Simulation summary

compound	space group	method	average Pb-site bond length (first coordination sphere) [Å]
Hg9 Mg2 Pb1 S6 Te6	Cm, no. 8	DFT (r2SCAN)	2.905